Calculated properties

HSE06 with spin–orbit coupling gives hole carriers in Nb$_2$NiSe$_2$S$_4$ in C2/m a 300 K Seebeck coefficient when doped to 1e+19 carriers per cubic centimeter of -5 uV/K, a 300 K Seebeck coefficient when doped to 1e+20 carriers per cubic centimeter of -5 uV/K and a 300 K Seebeck coefficient when doped to 1e+21 carriers per cubic centimeter of 4 uV/K. r2SCAN with spin–orbit coupling gives hole carriers in AgBiTe$_2$ (silver bismuth telluride) in R-3m (remark: The undoped crystal's own electrons and holes change the coefficient by 10 μV/K or more up to 10²⁰ per cm³ at 300 K, up to 10²⁰ at 600 K and up to 10²¹ at 900 K, and the second set's often at heavier doping and lower temperature too. Those values hang on the overlap, and on giving electrons and holes the same relaxation time. r2SCAN can close a real gap. HSE06 gives these bands a gap of 0.15 eV) a 300 K Seebeck coefficient when doped to 1e+18 carriers per cubic centimeter of 23 uV/K, a 300 K Seebeck coefficient when doped to 1e+19 carriers per cubic centimeter of 47 uV/K, a 300 K Seebeck coefficient when doped to 1e+20 carriers per cubic centimeter of 143 uV/K and a 300 K Seebeck coefficient when doped to 1e+21 carriers per cubic centimeter of 57 uV/K. HSE06 with spin–orbit coupling predicts that mobile electrons in wurtz-kesterite Ag$_2$CdSnS$_4$ has a 300 K Seebeck coefficient when doped to 1e+18 carriers per cubic centimeter of -271 uV/K, a 300 K Seebeck coefficient when doped to 1e+19 carriers per cubic centimeter of -106 uV/K and a 300 K Seebeck coefficient when doped to 1e+20 carriers per cubic centimeter of -29 uV/K. HSE06 with spin–orbit coupling predicts that hole carriers in Ag$_2$CdGeO$_4$ in I-4 has a 300 K Seebeck coefficient when doped to 1e+18 carriers per cubic centimeter of 529 uV/K, a 300 K Seebeck coefficient when doped to 1e+19 carriers per cubic centimeter of 333 uV/K, a 300 K Seebeck coefficient when doped to 1e+20 carriers per cubic centimeter of 152 uV/K and a 300 K Seebeck coefficient when doped to 1e+21 carriers per cubic centimeter of 41 uV/K. r2SCAN with spin–orbit coupling gives mobile electrons in pseudowollastonite-type BaGeO$_3$ in C2/c a 300 K Seebeck coefficient when doped to 1e+18 carriers per cubic centimeter of -394 uV/K, a 300 K Seebeck coefficient when doped to 1e+19 carriers per cubic centimeter of -204 uV/K and a 300 K Seebeck coefficient when doped to 1e+20 carriers per cubic centimeter of -64 uV/K. r2SCAN with spin–orbit coupling gives mobile electrons in Li$_2$Pt(OH)$_6$ in P-3 a 300 K Seebeck coefficient when doped to 1e+18 carriers per cubic centimeter of -666 uV/K, a 300 K Seebeck coefficient when doped to 1e+19 carriers per cubic centimeter of -468 uV/K, a 300 K Seebeck coefficient when doped to 1e+20 carriers per cubic centimeter of -273 uV/K and a 300 K Seebeck coefficient when doped to 1e+21 carriers per cubic centimeter of -101 uV/K. HSE06 with spin–orbit coupling gives mobile electrons in Cs$_2$Li$_2$TiO$_4$ (cesium lithium titanium oxide) in P-1 a 300 K Seebeck coefficient when doped to 1e+18 carriers per cubic centimeter of -422 uV/K, a 300 K Seebeck coefficient when doped to 1e+19 carriers per cubic centimeter of -230 uV/K and a 300 K Seebeck coefficient when doped to 1e+20 carriers per cubic centimeter of -80 uV/K. r2SCAN with spin–orbit coupling predicts that holes in RbV3O8 in P21/m (remark: The holes are so heavy that they may hop rather than move in bands, which the calculation assumes) has a 300 K Seebeck coefficient when doped to 1e+18 carriers per cubic centimeter of 758 uV/K, a 300 K Seebeck coefficient when doped to 1e+19 carriers per cubic centimeter of 560 uV/K, a 300 K Seebeck coefficient when doped to 1e+20 carriers per cubic centimeter of 362 uV/K and a 300 K Seebeck coefficient when doped to 1e+21 carriers per cubic centimeter of 169 uV/K. HSE06 with spin–orbit coupling predicts that hole carriers in GaAlSb$_2$ (gallium aluminum antimonide) in I-42d has a 300 K Seebeck coefficient when doped to 1e+18 carriers per cubic centimeter of 406 uV/K, a 300 K Seebeck coefficient when doped to 1e+19 carriers per cubic centimeter of 218 uV/K, a 300 K Seebeck coefficient when doped to 1e+20 carriers per cubic centimeter of 76 uV/K and a 300 K Seebeck coefficient when doped to 1e+21 carriers per cubic centimeter of 26 uV/K. r2SCAN with spin–orbit coupling gives hole carriers in AgCuCdGeSe$_4$ in I-4 (remark: The undoped crystal's own electrons and holes change the coefficient by 10 μV/K or more up to 10¹⁸ per cm³ at 300 K, up to 10¹⁹ at 600 K and up to 10²⁰ at 900 K, and the second set's often at heavier doping and lower temperature too. Those values, of which some even have their sign reversed, hang on the gap, and on giving electrons and holes the same relaxation time. r2SCAN usually makes a gap too narrow. HSE06 gives these bands a gap of 0.76 eV) a 300 K Seebeck coefficient when doped to 1e+18 carriers per cubic centimeter of 183 uV/K, a 300 K Seebeck coefficient when doped to 1e+19 carriers per cubic centimeter of 313 uV/K, a 300 K Seebeck coefficient when doped to 1e+20 carriers per cubic centimeter of 159 uV/K and a 300 K Seebeck coefficient when doped to 1e+21 carriers per cubic centimeter of 66 uV/K. r2SCAN with spin–orbit coupling gives hole carriers in MgAgAs-type ErAuSn (remark: The undoped crystal's own electrons and holes change the coefficient by 10 μV/K or more up to 10²⁰ per cm³ at 300 K, up to 10²⁰ at 600 K and up to 10²⁰ at 900 K, and the second set's often at heavier doping and lower temperature too. Those values, of which some even have their sign reversed, hang on the overlap, and on giving electrons and holes the same relaxation time. r2SCAN can close a real gap. In the DFT code and without spin-orbit coupling, HSE06 gives these bands a gap of 0.20 eV) a 300 K Seebeck coefficient when doped to 1e+18 carriers per cubic centimeter of -36 uV/K, a 300 K Seebeck coefficient when doped to 1e+19 carriers per cubic centimeter of -24 uV/K, a 300 K Seebeck coefficient when doped to 1e+20 carriers per cubic centimeter of 59 uV/K and a 300 K Seebeck coefficient when doped to 1e+21 carriers per cubic centimeter of 23 uV/K. r2SCAN with spin–orbit coupling predicts that hole carriers in Na$_6$Be$_8$O$_{11}$ (sodium beryllium oxide) in P-1 has a 300 K Seebeck coefficient when doped to 1e+18 carriers per cubic centimeter of 737 uV/K, a 300 K Seebeck coefficient when doped to 1e+19 carriers per cubic centimeter of 538 uV/K, a 300 K Seebeck coefficient when doped to 1e+20 carriers per cubic centimeter of 341 uV/K and a 300 K Seebeck coefficient when doped to 1e+21 carriers per cubic centimeter of 148 uV/K. HSE06 with spin–orbit coupling predicts that electrons as charge carriers in BaPtO2 in Cmcm has a 300 K Seebeck coefficient when doped to 1e+18 carriers per cubic centimeter of -440 uV/K, a 300 K Seebeck coefficient when doped to 1e+19 carriers per cubic centimeter of -246 uV/K, a 300 K Seebeck coefficient when doped to 1e+20 carriers per cubic centimeter of -86 uV/K and a 300 K Seebeck coefficient when doped to 1e+21 carriers per cubic centimeter of -22 uV/K. r2SCAN with spin–orbit coupling predicts that hole carriers in LaAgMo$_2$O$_8$ (lanthanum silver molybdenum oxide) in I-4 (remark: The holes are so heavy that they may hop rather than move in bands, which the calculation assumes) has a 300 K Seebeck coefficient when doped to 1e+18 carriers per cubic centimeter of 753 uV/K, a 300 K Seebeck coefficient when doped to 1e+19 carriers per cubic centimeter of 555 uV/K, a 300 K Seebeck coefficient when doped to 1e+20 carriers per cubic centimeter of 357 uV/K and a 300 K Seebeck coefficient when doped to 1e+21 carriers per cubic centimeter of 163 uV/K. HSE06 with spin–orbit coupling predicts that mobile electrons in ScSe$_2$ (scandium selenide) in C2/m has a 300 K Seebeck coefficient when doped to 1e+18 carriers per cubic centimeter of -469 uV/K, a 300 K Seebeck coefficient when doped to 1e+19 carriers per cubic centimeter of -275 uV/K, a 300 K Seebeck coefficient when doped to 1e+20 carriers per cubic centimeter of -108 uV/K and a 300 K Seebeck coefficient when doped to 1e+21 carriers per cubic centimeter of -32 uV/K. r2SCAN with spin–orbit coupling gives hole carriers in Ba$_2$SrSnO (barium strontium tin oxide) in Imma (remark: The undoped crystal's own electrons and holes change the coefficient by 10 μV/K or more up to 10¹⁹ per cm³ at 300 K, up to 10²⁰ at 600 K and up to 10²⁰ at 900 K, and the second set's often at heavier doping and lower temperature too. Those values, of which some even have their sign reversed, hang on the overlap, and on giving electrons and holes the same relaxation time. r2SCAN can close a real gap. HSE06 gives these bands no gap) a 300 K Seebeck coefficient when doped to 1e+18 carriers per cubic centimeter of -8 uV/K, a 300 K Seebeck coefficient when doped to 1e+19 carriers per cubic centimeter of 76 uV/K, a 300 K Seebeck coefficient when doped to 1e+20 carriers per cubic centimeter of 47 uV/K and a 300 K Seebeck coefficient when doped to 1e+21 carriers per cubic centimeter of 25 uV/K. r2SCAN with spin–orbit coupling predicts that electrons in Rb2SnO2 in P212121 has a 300 K Seebeck coefficient when doped to 1e+18 carriers per cubic centimeter of -566 uV/K, a 300 K Seebeck coefficient when doped to 1e+19 carriers per cubic centimeter of -370 uV/K, a 300 K Seebeck coefficient when doped to 1e+20 carriers per cubic centimeter of -192 uV/K and a 300 K Seebeck coefficient when doped to 1e+21 carriers per cubic centimeter of -78 uV/K. HSE06 with spin–orbit coupling gives electrons in Ca5Te4Se in Immm a 300 K Seebeck coefficient when doped to 1e+18 carriers per cubic centimeter of -480 uV/K, a 300 K Seebeck coefficient when doped to 1e+19 carriers per cubic centimeter of -284 uV/K, a 300 K Seebeck coefficient when doped to 1e+20 carriers per cubic centimeter of -111 uV/K and a 300 K Seebeck coefficient when doped to 1e+21 carriers per cubic centimeter of -30 uV/K. r2SCAN with spin–orbit coupling predicts that electrons in SrGaSbO5 in C2/c has a 300 K Seebeck coefficient when doped to 1e+18 carriers per cubic centimeter of -357 uV/K, a 300 K Seebeck coefficient when doped to 1e+19 carriers per cubic centimeter of -172 uV/K and a 300 K Seebeck coefficient when doped to 1e+20 carriers per cubic centimeter of -49 uV/K. r2SCAN with spin–orbit coupling predicts that mobile electrons in Cu$_3$AsSe$_2$S$_2$ in Fmm2 (remark: The undoped crystal's own electrons and holes change the coefficient by 10 μV/K or more up to 10²⁰ per cm³ at 300 K, up to 10²¹ at 600 K and up to 10²¹ at 900 K, and the second set's often at heavier doping and lower temperature too. Those values, of which some even have their sign reversed, hang on the overlap, and on giving electrons and holes the same relaxation time. r2SCAN can close a real gap) has a 300 K Seebeck coefficient when doped to 1e+18 carriers per cubic centimeter of 29 uV/K, a 300 K Seebeck coefficient when doped to 1e+19 carriers per cubic centimeter of 29 uV/K, a 300 K Seebeck coefficient when doped to 1e+20 carriers per cubic centimeter of 25 uV/K and a 300 K Seebeck coefficient when doped to 1e+21 carriers per cubic centimeter of -22 uV/K. r2SCAN with spin–orbit coupling gives hole carriers in Sr$_3$TeSe$_2$ in Immm a 300 K Seebeck coefficient when doped to 1e+18 carriers per cubic centimeter of 422 uV/K, a 300 K Seebeck coefficient when doped to 1e+19 carriers per cubic centimeter of 234 uV/K, a 300 K Seebeck coefficient when doped to 1e+20 carriers per cubic centimeter of 102 uV/K and a 300 K Seebeck coefficient when doped to 1e+21 carriers per cubic centimeter of 36 uV/K. r2SCAN with spin–orbit coupling gives holes in YCo(CN)6 in P63/mmc (remark: The holes are so heavy that they may hop rather than move in bands, which the calculation assumes) a 300 K Seebeck coefficient when doped to 1e+18 carriers per cubic centimeter of 717 uV/K, a 300 K Seebeck coefficient when doped to 1e+19 carriers per cubic centimeter of 518 uV/K, a 300 K Seebeck coefficient when doped to 1e+20 carriers per cubic centimeter of 320 uV/K and a 300 K Seebeck coefficient when doped to 1e+21 carriers per cubic centimeter of 124 uV/K. HSE06 with spin–orbit coupling predicts that hole carriers in VSbO$_5$ in C2/c has a 300 K Seebeck coefficient when doped to 1e+18 carriers per cubic centimeter of 734 uV/K, a 300 K Seebeck coefficient when doped to 1e+19 carriers per cubic centimeter of 535 uV/K, a 300 K Seebeck coefficient when doped to 1e+20 carriers per cubic centimeter of 339 uV/K and a 300 K Seebeck coefficient when doped to 1e+21 carriers per cubic centimeter of 152 uV/K. r2SCAN with spin–orbit coupling predicts that mobile electrons in CaC$_2$O$_4$ in Pmna has a 300 K Seebeck coefficient when doped to 1e+18 carriers per cubic centimeter of -732 uV/K, a 300 K Seebeck coefficient when doped to 1e+19 carriers per cubic centimeter of -534 uV/K, a 300 K Seebeck coefficient when doped to 1e+20 carriers per cubic centimeter of -337 uV/K and a 300 K Seebeck coefficient when doped to 1e+21 carriers per cubic centimeter of -148 uV/K. r2SCAN with spin–orbit coupling predicts that holes in CdZn4Se5 in I-4m2 has a 300 K Seebeck coefficient when doped to 1e+18 carriers per cubic centimeter of 488 uV/K, a 300 K Seebeck coefficient when doped to 1e+19 carriers per cubic centimeter of 298 uV/K, a 300 K Seebeck coefficient when doped to 1e+20 carriers per cubic centimeter of 136 uV/K and a 300 K Seebeck coefficient when doped to 1e+21 carriers per cubic centimeter of 38 uV/K. r2SCAN with spin–orbit coupling predicts that holes in CaPtSi in P213 (remark: The undoped crystal's own electrons and holes change the coefficient by 10 μV/K or more up to 10²¹ per cm³ at 300 K, up to 10²¹ at 600 K and up to 10²¹ at 900 K, and the second set's often at heavier doping and lower temperature too. Those values hang on the overlap, and on giving electrons and holes the same relaxation time. HSE06 gives these bands no gap) has a 300 K Seebeck coefficient when doped to 1e+18 carriers per cubic centimeter of 8 uV/K, a 300 K Seebeck coefficient when doped to 1e+19 carriers per cubic centimeter of 8 uV/K, a 300 K Seebeck coefficient when doped to 1e+20 carriers per cubic centimeter of 8 uV/K and a 300 K Seebeck coefficient when doped to 1e+21 carriers per cubic centimeter of 8 uV/K. HSE06 with spin–orbit coupling predicts that mobile electrons in VSbO$_2$F$_6$ in P-1 (remark: The electrons are so heavy that they may hop rather than move in bands, which the calculation assumes) has a 300 K Seebeck coefficient when doped to 1e+18 carriers per cubic centimeter of -769 uV/K, a 300 K Seebeck coefficient when doped to 1e+19 carriers per cubic centimeter of -571 uV/K, a 300 K Seebeck coefficient when doped to 1e+20 carriers per cubic centimeter of -372 uV/K and a 300 K Seebeck coefficient when doped to 1e+21 carriers per cubic centimeter of -166 uV/K. HSE06 with spin–orbit coupling predicts that hole carriers in Tl$_3$SbS$_4$ in P-1 has a 300 K Seebeck coefficient when doped to 1e+18 carriers per cubic centimeter of 577 uV/K, a 300 K Seebeck coefficient when doped to 1e+19 carriers per cubic centimeter of 379 uV/K, a 300 K Seebeck coefficient when doped to 1e+20 carriers per cubic centimeter of 186 uV/K and a 300 K Seebeck coefficient when doped to 1e+21 carriers per cubic centimeter of 42 uV/K. r2SCAN with spin–orbit coupling predicts that holes in rock-salt ScSb in Fm-3m (remark: The undoped crystal's own electrons and holes change the coefficient by 10 μV/K or more up to 10²¹ per cm³ at 300 K, up to 10²¹ at 600 K and up to 10²¹ at 900 K, and the second set's often at heavier doping and lower temperature too. Those values, of which some even have their sign reversed, hang on the overlap, and on giving electrons and holes the same relaxation time. r2SCAN can close a real gap. HSE06 gives these bands no gap) has a 300 K Seebeck coefficient when doped to 1e+18 carriers per cubic centimeter of -5 uV/K, a 300 K Seebeck coefficient when doped to 1e+19 carriers per cubic centimeter of -5 uV/K, a 300 K Seebeck coefficient when doped to 1e+20 carriers per cubic centimeter of -5 uV/K and a 300 K Seebeck coefficient when doped to 1e+21 carriers per cubic centimeter of -1 uV/K. r2SCAN with spin–orbit coupling predicts that electrons in Janus SnSeS in P3m1 (remark: The undoped crystal's own electrons and holes change the coefficient by 10 μV/K or more up to 10¹⁸ per cm³ at 900 K, and the second set's often at heavier doping and lower temperature too. Those values hang on the gap, and on giving electrons and holes the same relaxation time. r2SCAN usually makes a gap too narrow. HSE06 gives these bands a gap of 1.48 eV) has a 300 K Seebeck coefficient when doped to 1e+18 carriers per cubic centimeter of -548 uV/K, a 300 K Seebeck coefficient when doped to 1e+19 carriers per cubic centimeter of -351 uV/K, a 300 K Seebeck coefficient when doped to 1e+20 carriers per cubic centimeter of -167 uV/K and a 300 K Seebeck coefficient when doped to 1e+21 carriers per cubic centimeter of -42 uV/K. HSE06 with spin–orbit coupling gives electrons in cubic perovskite RbPbCl3 in Pm-3m a 300 K Seebeck coefficient when doped to 1e+18 carriers per cubic centimeter of -283 uV/K, a 300 K Seebeck coefficient when doped to 1e+19 carriers per cubic centimeter of -115 uV/K and a 300 K Seebeck coefficient when doped to 1e+20 carriers per cubic centimeter of -34 uV/K. HSE06 with spin–orbit coupling predicts that holes in TiS2 in R-3m has a 300 K Seebeck coefficient when doped to 1e+18 carriers per cubic centimeter of 426 uV/K, a 300 K Seebeck coefficient when doped to 1e+19 carriers per cubic centimeter of 240 uV/K, a 300 K Seebeck coefficient when doped to 1e+20 carriers per cubic centimeter of 108 uV/K and a 300 K Seebeck coefficient when doped to 1e+21 carriers per cubic centimeter of 24 uV/K.